Simulation summary

With Boltzmann equation in the hybrid HSE06, with Hf's mass set to 72.6, we obtain for orthorhombic HfSnO4 (space group #65) (temperature: 300, mass of: Hf, mass: 72.6) a HSE06 Boltzmann-transport mean phonon thermal conductivity at room temperature with mass substitution on one element of 34.85 W m⁻¹ K⁻¹, a lattice thermal conductivity along the most conductive direction at room temperature from the Boltzmann transport equation (HSE06, atomic mass of one element changed) of 47.73 W m⁻¹ K⁻¹, a lattice thermal conductivity along the least conductive direction at room temperature (BTE, HSE06, atomic mass of one element changed) of 27.36 W m⁻¹ K⁻¹, a phonon thermal conductivity anisotropy (highest/lowest direction) at room temperature from the Boltzmann equation in HSE06, with mass substitution on one element of 1.74, an average isotopically pure lattice thermal conductivity at room temperature (BTE, HSE06, atomic mass of one element changed) of 35.69 W m⁻¹ K⁻¹ and a mean relative phonon linewidth at room temperature (BTE, HSE06, one element's mass changed) of 1.08 %.
With r2SCAN+rVV10, we obtain for CsThTe2Br (space group P21/m) an electron occupation of the 5p subshell per cesium atom of 6.0, a Cs 5p-band center vs. VBM (occupied states) of -7.99 eV, an electron occupation of the 6d subshell per thorium atom of 2.3, an electron occupation of the 5f subshell per thorium atom of 0.6, a Th 5f-band center vs. VBM (occupied states) of -0.93 eV and an electron occupation of the 5s subshell per tellurium atom of 1.7.